compound	functional	remark	Cahill-Pohl minimum thermal conductivity at 300 K [W/(m K)]	Cahill-Pohl minimum thermal conductivity at high temperature [W/(m K)]	longitudinal speed of sound [km/s]	transverse speed of sound [km/s]
non-crystalline Al26.4Ta9.7O63.9	r2SCAN+rVV10	a learned potential made the glass	1.1	1.3	5.89	3.27
non-crystalline SiCN:H (14 at.% Si, 62 at.% C, 16 at.% N and 8 at.% H, density 2.370 g/cm³)	r2SCAN+rVV10	a learned potential made the glass	1.7	2.7	10.1	5.83
non-crystalline Al23.7Hf9.2Sc5.3O61.8	r2SCAN+rVV10	a learned potential made the glass	1.2	1.4	6.14	3.31
non-crystalline Hf25.9Sr11.1O63	r2SCAN+rVV10	a learned potential made the glass	0.78	0.85	4.33	2.29